First-principles data

Crystal & Symmetry & System & Method & Seebeck coefficient at room temperature and a hole concentration of 10¹⁸ cm⁻³ in the constant relaxation time approximation [uV/K] & Hole conductivity effective mass at p = 10¹⁸ cm⁻³ and 300 K [m₀] & N$_v$*K* (p = 10¹⁸ cm⁻³, T = 300 K) & p-type power factor maximised over carrier concentration at room temperature for a 10 fs scattering time [μW/(cm K²)] & p-type PF_max (best axis, 300 K, τ = 10 fs) [μW/(cm K²)] & Thermoelectric power factor (PF) anisotropy ratio, best/worst axis, with hole doping optimised for the best axis (T = 300 K) \\
\hline
HgBeTe2 & I-42d & temperature: 300, bands: hse06, doping: 18 & Boltzmann transport at a constant relaxation time (r2SCAN's bands fitted to HSE06's, with spin-orbit coupling) & 444 & 0.45 & 1.8 & 5.6 & 5.6 & 1.0 \\